Simulation summary

We ran r2SCAN meta-GGA on Li4SnO4 [#63] and found that its formation energy is -2.01 eV per atom.

When La2Fe2P2N [C2/m] is calculated with r2SCAN meta-GGA, the formation energy is -1.11 eV per atom.

When La4SnSbTe2 [#10] is calculated with r2SCAN+rVV10, the formation energy is -1.59 eV per atom.

When Rb4Cu8ScGa11O24 [#10] is calculated with r2SCAN meta-GGA, the formation energy is -1.67 eV per atom.

When Y5Ga4 [#12] is calculated with HSE06 hybrid DFT (remark: doubtful: it includes the strain energy of another functional's geometry), the formation energy is -0.69 eV per atom.

We ran DFT-LDA on CsAgO2 [#15] (remark: doubtful: it includes the strain energy of another functional's geometry) and found that its formation energy is -0.90 eV per atom.

We ran r2SCAN meta-GGA on K3Cu(CN)4 [#161] and found that its formation energy is -0.33 eV per atom.

We ran r2SCAN meta-GGA on YMgNi2In4 [#38] and found that its formation energy is -0.36 eV per atom.

When Sc2Ni2Si3 [#63] (nonmagnetic calculation) is calculated with r2SCAN meta-GGA, the formation energy is -0.83 eV per atom.

When Be7SiN6 [P-3m1] is calculated with r2SCAN meta-GGA, the formation energy is -1.20 eV per atom.

We ran r2SCAN meta-GGA on MgTi4Ni5Pd10 [#83] and found that its formation energy is -0.53 eV per atom.

We ran r2SCAN meta-GGA on EuRuGeSi [#11] and found that its formation energy is -0.78 eV per atom.

When BaAg3Cd2 [#65] is calculated with r2SCAN meta-GGA, the formation energy is -0.23 eV per atom.

We ran r2SCAN meta-GGA on Zn3Ga7 [C2/m] and found that its formation energy is 0.12 eV per atom.

When La2PSe [#59] is calculated with r2SCAN+rVV10, the formation energy is -2.12 eV per atom.

We ran r2SCAN meta-GGA on Y2NiGe [P21/m] and found that its formation energy is -0.72 eV per atom.

When MgAl2Te4 [#227] is calculated with r2SCAN+rVV10, the formation energy is -0.61 eV per atom.

We ran r2SCANh on Si2BP [#122] and found that its formation energy is -0.21 eV per atom.

When Rb3Na3CaBr8 [#166] is calculated with r2SCAN+rVV10, the formation energy is -1.96 eV per atom.

When LiCaAs [#129] is calculated with PET-MAD-S 1.6 (machine-learned potential), the formation energy is -0.86 eV per atom.

We ran r2SCAN+U on Rb2Cu3PuF12 [P-1] and found that its formation energy is -2.67 eV per atom.

We ran HSE06+D3 on BaCaCuGaO3Se [#129] and found that its formation energy is -2.17 eV per atom.

We ran r2SCAN+rVV10 on CsTlRuBr6 [#149] and found that its formation energy is -0.84 eV per atom.

We ran r2SCAN meta-GGA on Ba3Nb4O12 [#229] and found that its formation energy is -3.11 eV per atom.